At the r2SCAN level, WSeS in P-6m2 (remark: signs depend on the cell's orientation) shows a SHG coefficient d22 of -12.5 pm/V.

At the r2SCAN level, Zn2CdTe3 in Cc (remark: signs depend on the cell's orientation) shows a SHG coefficient d33 of 66.6 pm/V, a SHG coefficient d11 of -48.8 pm/V, a SHG coefficient d12 of 48.2 pm/V, a SHG coefficient d32 of -34.1 pm/V, a SHG coefficient d31 of -33.7 pm/V and a SHG coefficient d13 of 0.66 pm/V.

At the r2SCAN level, β-silver gallium oxide (remark: signs depend on the cell's orientation) shows a SHG coefficient d33 of -116 pm/V, a SHG coefficient d32 of 9.45 pm/V and a SHG coefficient d31 of 6.95 pm/V.

According to r2SCAN, Sc6Ba5O14 in Cmc2_1 (remark: signs depend on the cell's orientation) has a SHG coefficient d31 of 1.40 pm/V, a SHG coefficient d32 of -1.18 pm/V and a SHG coefficient d33 of -0.10 pm/V.

At the r2SCAN level, Ga2Se3 (gallium(III) selenide) in I4_1md (remark: signs depend on the cell's orientation) shows a SHG coefficient d33 of 9.97 pm/V and a SHG coefficient d31 of -3.28 pm/V.

At the r2SCAN level, 8H-ZnS in P63mc (remark: signs depend on the cell's orientation) shows a SHG coefficient d33 of 11.5 pm/V and a SHG coefficient d31 of -5.38 pm/V.

According to r2SCAN, MgCaSrSbAs in Cmc2_1 (remark: signs depend on the cell's orientation) has a SHG coefficient d31 of -19.3 pm/V, a SHG coefficient d33 of -13.4 pm/V and a SHG coefficient d32 of 2.42 pm/V.

According to r2SCAN, CuAlGeS4 in I-4 (remark: signs depend on the cell's orientation) has a SHG coefficient d14 of -19.1 pm/V and a SHG coefficient d31 of 17.2 pm/V.